Simulation summary

| compound | space group | system | functional | remark | result |
|---|---|---|---|---|---|
| Cr(111) on top of Tm2O2S(0001) | - | - | r2SCAN+rVV10 | - | shortest film–substrate distance 2.00 angstrom; dipole-induced potential shift at the interface 0.862 eV |
| tetragonal GaAlSc | No. 139 | - | SG4 | - | calculated E_gap 0.00 eV |
| B2 W0.5Mo0.5 | - | - | r2SCAN | - | transport spin polarization (negative if minority spins dominate) 0.00 %; lowest Drude plasma frequency in any crystal direction 7.28 eV; intraband plasma frequency maximised over crystal directions 7.28 eV; resistivity–mean free path product 7.7 10⁻¹⁶ Ω m²; ρ0λ along the optimal transport axis 7.7 10⁻¹⁶ Ω m²; resistivity scaling figure of merit ρ0 × λ (worst axis) 7.7 10⁻¹⁶ Ω m² |
| cubic ordered Mg0.25Cd0.75S | No. 215 | v_S | r2SCAN+rVV10 with HSE06 band edges | - | zero-phonon line (ZPL) for hole capture at q = +1 1.75 eV; average phonon energy for hole capture in charge state +1 13 meV; classical nonradiative hole-trapping barrier (defect charge +1 before capture) 0.07 eV |
| SrLaCuSi3 | Fmmm | - | r2SCAN | - | average Sr Bader charge 1.35 e; average La Bader charge 1.48 e; average Cu Bader charge -0.58 e; average Si Bader charge -0.75 e |
| tetragonal Ni5Te4 | No. 87 | - | r2SCAN | - | net spin moment 0.00 μ_B/atom |
| rhombohedral AuKF6 | No. 166 | p-type carriers | HSE06+SOC | The holes are so heavy that they may hop rather than move in bands, which the calculation assumes | thermopower at 600 K for a doping level of 1e+18 cm⁻³ 840 uV/K; thermopower at 600 K for a doping level of 1e+19 cm⁻³ 642 uV/K; thermopower at 600 K for a doping level of 1e+20 cm⁻³ 443 uV/K; thermopower at 600 K for a doping level of 1e+21 cm⁻³ 240 uV/K |
| PmZnSbO | P4/nmm | - | r2SCAN | 4f levels left out | E_hull 0.0 meV per atom; theoretical density 7.05 g/cm^3; ΔEf with SOC -1.853 eV/atom |
| hexagonal Fe9F29 | No. 176 | - | r2SCAN+U | - | net spin moment 0.13 μ_B/atom |
| monoclinic BiYSe3 | No. 11 | - | r2SCAN+SOC | The undoped crystal's own electrons and holes change the coefficient by 10 μV/K or more up to 10¹⁸ per cm³ at 900 K, and the second set's often at heavier doping and lower temperature too. Those values hang on the gap, and on giving electrons and holes the same relaxation time. r2SCAN usually makes a gap too narrow. HSE06 gives these bands a gap of 1.04 eV | intrinsic thermopower along the most conductive direction at 600 K 77 uV/K; intrinsic thermopower along the most conductive direction at 900 K -297 uV/K; zero-doping Seebeck coefficient at 600 K in the second most conductive principal direction -412 uV/K; thermoelectric power of the undoped crystal along its least conducting principal axis at 600 K 281 uV/K; thermoelectric power of the undoped crystal along its least conducting principal axis at 900 K 308 uV/K |
| monoclinic Pt8Fe2Ta | No. 12 | - | r2SCAN | - | worst-axis ρ0λ 21.6 ×10⁻¹⁶ Ω m²; degree of transport spin polarisation 12 % |
| KTaO3/AgTa0.25Sb0.75O3 on SrTiO3(001) | - | - | a dielectric-dependent hybrid+SOC | - | VBM of KTaO3 relative to AgTa0.25Sb0.75O3 -0.681 eV; calculated bandgap of KTaO3 3.854 eV; calculated bandgap of AgTa0.25Sb0.75O3 2.277 eV |
| Sr3ZnNb2O9 | P-3m1 | (01-11) surface, ending in SrO (out of Sr3O3) over ZnNb2O6, from the bulk band edges | HSE06 | - | surface electron affinity χ 1.14 eV |
| Ca3P2 | P-3m1 | - | HSE06 | - | calculated E_gap 1.95 eV |
| (001)-oriented orthorhombic Sb3AsS6 surface | No. 26 | - | r2SCAN+rVV10 | - | surface energy 0.23 J m⁻² |
| Pt4Cu3AgPb8 | P-3m1 | - | vdW-DF2 | - | DOS within ~0.4 eV of EF 0.492 states/eV per atom |
| hexagonal YbLa4Si3O13 | No. 173 | temperature: 300 | HSE06 | - | κL along c at 300 K (HSE06, phonon BTE) 1.69 W m-1 K-1 |
| tetragonal RuNbBaAs2 | No. 119 | - | r2SCAN | - | C11 128 GPa; C12 78.2 GPa; C13 60.8 GPa; C33 106 GPa; C44 21.4 GPa; C66 29.9 GPa |
| orthorhombic InSbS3 | No. 62 | - | r2SCAN+rVV10 | - | electron effective mass along b 0.21 m0; me*[001] 0.71 m0; electron effective mass me* along the a direction 2.0 m0 |
| tetragonal CuNi3La2P4 | No. 115 | - | r2SCAN | - | C11 218 GPa; C12 86.2 GPa; C13 91.6 GPa; C33 209 GPa; C44 94.8 GPa; C66 55.5 GPa |
| Pnma Sb2Se3(100) on R-3m Ba3As2O8(01-12) | - | - | r2SCAN+rVV10 with HSE06 band edges | - | VBM of Sb2Se3 relative to Ba3As2O8 2.59 eV; CBM of Sb2Se3 relative to Ba3As2O8 -2.33 eV |
| cubic Ga3Se4 | No. 215 | - | r2SCAN+rVV10 | - | average Bader volume of Ga 16.2 Å^3; average Bader volume of Se 32.1 Å^3 |
| γ-GaSe | R3m | Co substituting for Se (site 2 of 2), 1 in 14 | TM | - | net spin magnetization integrated over the cell 1 μ_B; highest spin moment of any atom 1.307 μ_B |
| trigonal Ni2MgO3 | No. 164 | at 600 K | r2SCAN+U | - | κL,a 11 W m-1 K-1; lattice contribution to the b-axis thermal conductivity 11 W m-1 K-1; LTC along the c-axis 8.9 W m-1 K-1 |